DFT results

formula; space group; functional; remark; result
FeCrB8; No. 10; PBEsol; -; "unit cell volume 71.42 Å³; number of formula units Z 1; volume per atom 7.142 Å³"
RuOs3Ti2Si2; No. 224; r2SCAN; -; "unit cell volume 215.9 Å³; number of formula units Z 2"
TiHfN; No. 31; PW91; -; "unit cell volume 84.35 Å³; number of atoms in the cell 6"
Al5InN5Sb; No. 156; r2SCAN; -; "unit cell volume (12 atoms) 166.3 Å³; volume per atom 13.86 Å³"
NbTl3O4; No. 44; MACE-MPA-0 (machine-learned potential); -; "unit cell volume 385.0 Å³; number of formula units Z 2"
PbSi3C3Sn; No. 6; PET-OMAD-S (machine-learned potential); doubtful: it relaxed to a cell whose proportions differ from the given one's by over 8%; unit cell volume (Z = 1) 120.8 Å³
Ga2In3N5; No. 160; r2SCAN; -; "unit cell volume (hexagonal axes) 416.7 Å³; number of formula units Z 3"
CoZrSi2; No. 71; r2SCAN; -; "unit cell volume 465.6 Å³; number of atoms in the cell 32; volume per atom 14.55 Å³"
Pb2CuMg6; No. 189; r2SCAN; -; "unit cell volume (9 atoms) 198.1 Å³; volume per atom 22.01 Å³"
WMoNi5Ir; Amm2; PBEsol; -; "unit cell volume 192.9 Å³; number of formula units Z 2"
YCa3; No. 221; TM; -; unit cell volume (4 atoms) 154.9 Å³
GaInS3; No. 12; PBEsol; -; unit cell volume (20 atoms) 431.3 Å³
GeHf2C3; No. 156; r2SCAN; -; unit cell volume (Z = 2) 175.8 Å³
BiIn4Sb2Se; No. 121; HSE06; -; "unit cell volume 573.8 Å³; number of atoms in the cell 16"
AuBaH3; No. 160; r2SCAN; -; "unit cell volume (hexagonal axes) 245.0 Å³; number of atoms in the cell 15; volume per atom 16.33 Å³"
InAlSc4N6; No. 12; PBE; -; "unit cell volume 270.3 Å³; number of atoms in the cell 24"
W2NbTaB4; No. 25; r2SCAN; -; "unit cell volume 86.32 Å³; number of formula units Z 1; volume per atom 10.79 Å³"
Mo3W5; No. 3; EAM (force field); -; "unit cell volume 126.6 Å³; number of formula units Z 1"
Zn2RhBa; No. 160; PET-OMat-S (machine-learned potential); -; "unit cell volume (hexagonal axes) 295.5 Å³; number of formula units Z 3"
vacancy-ordered double perovskite rubidium hexabromotellurate; -; r2SCAN; -; "unit cell volume (36 atoms) 1282 Å³; volume per atom 35.61 Å³"
Zr3BeN4; No. 160; r2SCAN; -; unit cell volume (hexagonal axes, 24 atoms) 273.4 Å³
CoRuTiSc; No. 99; r2SCAN; -; "unit cell volume 59.78 Å³; number of atoms in the cell 4"
spinel cadmium aluminate; -; PBE; -; "unit cell volume 609.0 Å³; number of formula units Z 8; volume per atom 10.88 Å³"
Heusler AlFe2V; -; revPBE; -; unit cell volume (Z = 4) 190.0 Å³